| Compound | Symmetry | Case | Theory | Binding energy of the lowest direct exciton [eV] | Energy of the lowest bright exciton [eV] | Refractive index at 589 nm with excitons |
|---|---|---|---|---|---|---|
| F6KNaTi | P312 | +3% biaxial strain in (10-10), no Poisson relaxation | G0W0+BSE | 4.334 | 6.685 | 1.411 |
| C4H6N2Te2Si | Pmmn | at 1 GPa | G0W0+BSE | 1.600 | 3.578 | 1.884 |